Compound & Symmetry & System & Theory & Magnetization M [μ_B/atom] \\
\hline
RbK4Pu3O12 & I4/m, no. 87 & - & r²SCAN+U & 0.25 \\
Sr2CaCoS6 & P2_1/c, no. 14 & on the lattice of Sr2CaIrS6 & DFT-PBEsol & 0.09 \\
Ti2Co4CuRh & P4/mmm, no. 123 & 1 + 1 superlattice & DFT-PBEsol & 0.11 \\
HfCu & Cm, no. 8 & - & DFT-r2SCAN & 0.00 \\
LaWO5 & P2_1/c, no. 14 & - & r²SCAN+rVV10 & 0.00 \\
Ti5MoCo4 & P4/mmm & - & DFT-r2SCAN & 0.30 \\
Na5WO6 & C2/m, no. 12 & - & DFT-r2SCAN & 0.08 \\
Zn3Be3Se4S2 & Cm & - & DFT-r2SCAN & 0.00 \\
GdCu2Si2 & I4/mmm, no. 139 & - & DFT-r2SCAN & 0.00 \\
YFeCo2 & R-3m, no. 166 & - & DFT-r2SCAN & 1.21 \\
RbK2UTe4 & P2/m, no. 10 & - & r²SCAN+rVV10 & 0.00 \\
NaCoPu2O8 & Cmmm, no. 65 & - & DFT-r2SCAN & 0.00 \\